Simulation summary

PET-MAD-S 1.6 (machine-learned potential) run on Li3Sb in Fm-3m finished: volume of the unit cell (Z = 4) = 279.3 Å³, volume per atom = 17.46 Å³
DFT (PBEsol) run on TiNi2In in Fm-3m, no. 225 finished: conventional cell volume = 219.2 Å³, number of atoms in the cell = 16, volume per atom = 13.70 Å³
DFT (r2SCAN) run on LaCd2 in P6/mmm, no. 191 finished: volume of the conventional unit cell (Z = 1) = 80.20 Å³
DFT (r2SCAN) run on Sr3Cu2Au4 in C2/m, no. 12 finished: volume of the conventional unit cell = 438.3 Å³, number of formula units Z = 2, volume per atom = 24.35 Å³